Calculated properties

| compound | space group | method | remark | result |
|---|---|---|---|---|
| TiBe2C2 | P-3m1 | r²SCAN | - | unit cell volume (5 atoms) 40.70 Å³ |
| γ-silver tungsten oxide | No. 227 | revPBE+D3 | D3 may have made this false | unit cell volume (56 atoms) 832.2 Å³ |
| LaCoZn | P-62m | r²SCAN | - | unit cell volume (9 atoms) 181.5 Å³ |
| monoclinic IrPt | No. 12 | CHGNet 0.3.0 (machine-learned potential) | - | cell volume V (8 atoms) 121.2 Å³; volume per atom 15.15 Å³ |
| YCrO3 | Pnma | GGA-PBEsol | not the ground state | volume of the conventional unit cell (20 atoms) 215.1 Å³ |
| trigonal Rb3Li2AuF9 | No. 164 | r²SCAN | - | volume of the conventional unit cell (15 atoms) 227.4 Å³ |
| antifluorite lithium sulphide | No. 225 | GGA-PBE | - | cell volume (Z = 4) 186.4 Å³ |
| half-Heusler TiPtGe | - | r²SCAN | - | unit cell volume 210.4 Å³; number of formula units Z 4 |
| tetragonal ordered CsMg0.5Cd0.5As | No. 115 | r²SCAN+rVV10 | - | unit cell volume (6 atoms) 182.8 Å³ |
| trigonal Mo2STe3 | No. 164 | LDA | - | cell volume V 265.9 Å³; number of formula units Z 2 |
| monoclinic Cs2LiCr3F10 | No. 12 | r²SCAN+U | - | cell volume (Z = 2) 499.8 Å³ |
| hcp elemental sodium | - | GGA-PBE | - | unit cell volume (2 atoms) 74.22 Å³ |
| Si3C2Ge | Pmn21 | GGA-PBEsol | - | unit cell volume (12 atoms) 153.6 Å³; volume per atom 12.80 Å³ |
| tetragonal FePb2 | No. 140 | HSE | doubtful | cell volume V 283.3 Å³; number of atoms in the cell 12 |
| orthorhombic PdAu2 | No. 65 | EAM (force field) | - | volume of the conventional unit cell 194.5 Å³; number of formula units Z 4 |
| hexagonal UNiAs | No. 194 | r²SCAN | - | cell volume V (Z = 2) 112.3 Å³ |
| TiNbCu6 | P4/mmm | HSE | - | unit-cell volume 104.9 Å³; number of atoms in the cell 8 |
| tetragonal molybdenum(VI) tetrachloride oxide | No. 79 | rev-vdW-DF2 | - | unit cell volume 274.6 Å³; number of atoms in the cell 12 |
| orthorhombic Ca10Ge16B6O51 | No. 32 | optB88-vdW | - | conventional cell volume (Z = 2) 1914 Å³; volume per atom 11.53 Å³ |
| rhombohedral BiSbSe2Te | No. 160 | LDA | - | unit cell volume (hexagonal axes, Z = 3) 424.3 Å³ |
| tetragonal LaIr2Si2 | No. 139 | CHGNet 0.3.0 (machine-learned potential) | - | conventional cell volume (10 atoms) 178.7 Å³ |
| tetragonal Sr2CaNAs | No. 123 | LDA | - | cell volume 116.6 Å³; number of formula units Z 1 |
| rhombohedral ordered Sc0.75In0.25N | No. 166 | SevenNet-0 (machine-learned potential) | - | unit cell volume (hexagonal axes, 24 atoms) 282.4 Å³ |
| cubic AgTl2AlF6 | No. 225 | r²SCAN | - | unit cell volume 609.4 Å³; number of atoms in the cell 40; volume per atom 15.24 Å³ |
| orthorhombic ZrTi2N4 | No. 63 | GFN1-xTB (tight binding) | - | unit cell volume 257.5 Å³; number of atoms in the cell 28 |
| zinc-blende CdS | F-43m | AFQMC | - | cell volume 199.2 Å³; number of atoms in the cell 8 |
| CsKBrI | R3m | PET-OMAD-S (machine-learned potential) | - | volume of the conventional unit cell (hexagonal axes) 533.3 Å³; number of formula units Z 3 |
| rhombohedral WIr2B3 | No. 155 | r²SCAN | - | cell volume (hexagonal axes, Z = 3) 192.4 Å³ |
| orthorhombic ruthenium monophosphide | No. 62 | PET-OMat-S (machine-learned potential) | - | unit-cell volume 108.5 Å³; number of atoms in the cell 8 |
| rhombohedral Hf2BO | No. 166 | LDA | - | unit cell volume (hexagonal axes) 147.7 Å³; number of formula units Z 3 |
| sphalerite-type cadmium(II) selenide | - | r²SCAN+D4 | - | unit cell volume (Z = 4) 228.1 Å³ |
| tetragonal Mn3Fe2CoNi3 | No. 99 | r²SCAN | - | conventional cell volume (Z = 2) 217.8 Å³ |